Computed values

[r2SCAN+rVV10 with HSE06 band edges] Bi₃SbTe₆ (space group R3̄m, #166), fluorine dopant on a tellurium site (F_Te), 3a site at x = 0, y = 0, z = 0, growth conditions giving the lowest defect formation energy: formation energy with the Fermi level at midgap = 1.25 eV
[r²SCAN] Sr2CuInO3S (space group P4/nmm), +0.8% biaxial strain in the (001) plane: lowest ω_opt(Γ) (< 0 if imaginary) = -49.49 cm^-1
[r²SCAN] AgPd₈Te₂ (space group C2/m, #12): ΔH_f = -0.2 eV per atom
[PBEsol+SOC] Sc2AsTe (space group R-3m): highest phonon energy ħω_max = 32 meV
[r²SCAN] CuPtNiMn (space group F4̄3m, #216): N(E_F) including spin-orbit coupling = 0.41 per eV per atom, cohesion energy calculated with SO coupling = 4.47 eV per atom
[r²SCAN] RbLi₆B₂O₆F (space group Pnma, #62): energy separation ΔE to the next valence band = 0.00 eV
[r²SCAN] Na₃NpO₄(OH)₂·2H₂O (space group P2₁/c, #14): phonon free energy F_ph(50 K) = 142 meV per atom, phonon free energy F_ph(100 K) = 140 meV per atom, phonon free energy F_ph(200 K) = 131 meV per atom, phonon free energy F_ph(298 K) = 115 meV per atom, phonon free energy F_ph(600 K) = 38 meV per atom, phonon free energy F_ph(1000 K) = -111 meV per atom
[r2SCAN+SOC] BiLaCaTe (space group R3m, #160), positive charge carriers (holes) (remark: The undoped crystal's own electrons and holes change the coefficient by 10 μV/K or more up to 10¹⁹ per cm³ at 300 K, up to 10¹⁹ at 600 K and up to 10²⁰ at 900 K, and the second set's often at heavier doping and lower temperature too. Those values, of which some even have their sign reversed, hang on the gap, and on giving electrons and holes the same relaxation time. r2SCAN usually makes a gap too narrow. HSE06 gives these bands a gap of 0.14 eV): absolute Seebeck coefficient S(T = 900 K) at doping level N = 1e+18 cm⁻³ = -96 μV K⁻¹, absolute Seebeck coefficient S(T = 900 K) at doping level N = 1e+19 cm⁻³ = -67 μV K⁻¹, absolute Seebeck coefficient S(T = 900 K) at doping level N = 1e+20 cm⁻³ = 125 μV K⁻¹, absolute Seebeck coefficient S(T = 900 K) at doping level N = 1e+21 cm⁻³ = 83 μV K⁻¹
[Boltzmann equation in PET-MAD, on a structure that the potential relaxed and DFT didn't] Li2Ca7O8 (space group P-3m1), temperature: 300, grain: 20: wave-like tunneling fraction of κ_L at room temperature from the Boltzmann transport equation with a machine learning potential = 7.17 %, relative weight of the four-phonon channel in the scattering of phonons that carry heat, from MLIP-based Boltzmann transport at room temperature = 8.1 %, thermal-conductivity-weighted median phonon mean free path at room temperature from the BTE with a machine-learning interatomic potential = 17.5 nm, 300 K lattice thermal conductivity (LTC) along a from the Peierls–Boltzmann equation using a machine-learned potential = 13.03 W/m-K, MLIP-based phonon thermal conductivity in the b direction at room temperature from Boltzmann transport theory = 13.03 W/m-K, κ_L along c at room temperature (MLIP-BTE) = 9.70 W/m-K
[HSE] Mg3CdB8 (space group P6/mmm): calculated E_g = 0.0 eV
[r²SCAN] AmK₂F₇ (space group C2/c, #15): E_VBM − E_VBM(opposite spin) = 0.24 eV, onset of opposite-spin states above the bottom of the conduction band = 1.18 eV
[r2SCAN+rVV10] InAsSe (space group Pbam, #55), temperature: 300: lattice thermal conductivity along the most conductive direction at room temperature (BTE, r2SCAN) = 10.81 W/m-K, lattice contribution to the thermal conductivity at room temperature (directional average, single isotope per element, r2SCAN + BTE) = 4.47 W/m-K, τ_4ph⁻¹/τ_tot⁻¹ for heat-carrying modes (r2SCAN-BTE, T = 300 K) = 11.0 %, phonon mean free path at 50% cumulative lattice thermal conductivity at room temperature (BTE, r2SCAN) = 38.1 nm, r2SCAN-BTE κ_l ∥ a at room temperature = 1.01 W/m-K, κ_L along b at room temperature (r2SCAN, phonon BTE) = 1.39 W/m-K
[r²SCAN] Zr5TaSb2 (space group I4/mcm): optical dielectric constant (real part, 633 nm) = 0.79, imaginary permittivity ε″ at 633 nm = 22
[r2SCAN+U shifted to the HSE06 gap] RbBaUO4 (space group I4mm): refractive index perpendicular to the c axis at 589 nm = 1.90, n_c(589 nm) = 1.99
[r²SCAN] SnCo₃La₂ (space group R3̄m, #166): interband ε_2 at 3 eV = 16, interband ε_2 at 5 eV = 7.3
[GGA-PBEsol] CuAuNi₂ (space group P4/mmm, #123): ΔH_f = 0.1 eV per atom